First-principles data

[DFT-r2SCAN] monoclinic KSb2F7 in C2/m, #12: cell volume = 331.2 Å³, number of atoms in the cell = 20
[DFT-r2SCAN] monoclinic Ga8Al3 in C2/m, #12: volume of the conventional unit cell = 376.6 Å³, number of atoms in the cell = 22
[optPBE-vdW] tetragonal Ba3Fe2S6 in I4/mmm, #139 (remark: not the ground state): volume of the conventional unit cell = 560.9 Å³, number of atoms in the cell = 22, volume per atom = 25.50 Å³
[DFT-PBEsol] tetragonal SrMg2La in P4/mmm, #123: cell volume (Z = 1) = 129.6 Å³
[SevenNet-0 (machine-learned potential)] Y3Zn2Al in P4/mmm: unit-cell volume (Z = 1) = 139.0 Å³
[PET-OMat-S (machine-learned potential)] Cr4AlSnC2 in P-6m2: volume of the unit cell = 96.25 Å³, number of atoms in the cell = 8, volume per atom = 12.03 Å³
[r2SCAN+rVV10] hexagonal lanthanum oxyhydroxide in P63mc, #186: unit cell volume = 98.40 Å³, number of formula units Z = 2, volume per atom = 12.30 Å³
[DFT-r2SCAN] monoclinic Sr3LaScN4 in P21/c, #14: volume of the conventional unit cell (36 atoms) = 699.8 Å³
[DFT-PBEsol] orthorhombic MgCdB4 in Pmma, #51: conventional cell volume = 121.7 Å³, number of formula units Z = 2
[HSEsol] rhombohedral sodium metaborate in R-3c, #167: volume of the unit cell (hexagonal axes) = 766.1 Å³, number of atoms in the cell = 72
[DFT-PBEsol] tetragonal LaPdAuGe2 in P4/nmm, #129: cell volume = 196.2 Å³, number of atoms in the cell = 10
[DFT-r2SCAN] trigonal Zn6Te5Se in P31m, #157: unit-cell volume (12 atoms) = 330.8 Å³